* PbNb8 [I4/mmm]: HSE06 hybrid DFT unit cell volume (Z = 2) 333.9 Å³
* elemental tantalum [Im-3m]: spline MEAM (force field) unit cell volume (2 atoms) 36.71 Å³
* pyrite titanium(IV) oxide: DFT (PBEsol) volume of the unit cell 113.7 Å³, number of formula units Z 4
* Al2Cd2Se5 [P-3m1]: r²SCAN+D3(BJ) unit cell volume (9 atoms) 218.4 Å³